Calculated properties

With GFN1-xTB (tight binding), we obtain for Ga4Al3PAs6 in R3m a conventional cell volume (hexagonal axes, 42 atoms) of 957.2 Å³.
Calculations on CsRbPtI6 in F-43m with DFT-PBE yield a volume of the conventional unit cell (36 atoms) of 1610 Å³.
Calculations on HfTeH2 in R-3m with optB88-vdW yield a unit-cell volume (hexagonal axes) of 355.4 Å³, a number of formula units Z of 6 and a volume per atom of 14.81 Å³.
Calculations on LaY3Fe4C4 in I4mm with DFT (LDA) yield a unit cell volume (24 atoms) of 349.5 Å³.
With DFT-HSE06, we obtain for Mn3Co2IrSi6 in C2/m a unit cell volume of 257.9 Å³ and a number of formula units Z of 2.
Calculations on Al4Ga3As7 in R3m with MACE-MPA-0 (machine-learned potential) yield a unit cell volume (hexagonal axes) of 986.1 Å³ and a number of formula units Z of 3.
Calculations on W2SiGe in Cmmm with r2SCAN-L yield a unit-cell volume (8 atoms) of 121.0 Å³.
With DFT-PBEsol, we obtain for YLu3Ni4Sb4 in P-43m a cell volume V of 239.1 Å³ and a number of formula units Z of 1.
Calculations on Ni3AuGe4 in Pm with DFT-r2SCAN yield a cell volume of 119.1 Å³ and a number of atoms in the cell of 8.
With vdW-DF3-opt2, we obtain for orthorhombic silicon(IV) selenide in Ibam a unit cell volume (Z = 4) of 327.0 Å³ and a volume per atom of 27.25 Å³.
With DFT-HSE06, we obtain for Pd2AuCu3 in P4/mmm a unit-cell volume (6 atoms) of 83.24 Å³.
With DFT-r2SCAN, we obtain for YRhP in I41md a unit cell volume of 221.6 Å³, a number of atoms in the cell of 12 and a volume per atom of 18.47 Å³.